Calculated properties

* Ti2Ba3O7 in I4/mmm, #139: rigid-ion Morse (force field) volume of the conventional unit cell (24 atoms) 342.8 Å³
* NaRhC2O6 in R-3, #148: DFT (r2SCAN) unit cell volume (hexagonal axes, 30 atoms) 309.6 Å³
* CuTa4Si in I422, #97: DFT (r2SCAN) cell volume (Z = 2) 191.4 Å³
* Sc8C4O in R-3m, #166: DFT (r2SCAN) conventional cell volume (hexagonal axes) 611.9 Å³, number of atoms in the cell 39
* HfNiLa2O6 in P4/mmm, #123: DFT (PBEsol) volume of the unit cell 125.5 Å³, number of formula units Z 1
* SnPb4S3TeSe in Imm2, #44: PET-OMat-S (machine-learned potential) volume of the unit cell 581.5 Å³, number of formula units Z 2, volume per atom 29.08 Å³
* SnHfSrBaO6 in F-43m, #216: DFT (r2SCAN) conventional cell volume (Z = 4) 560.0 Å³
* Hg2SrO3 in Immm, #71: DFT (PBEsol) unit cell volume 187.1 Å³, number of atoms in the cell 12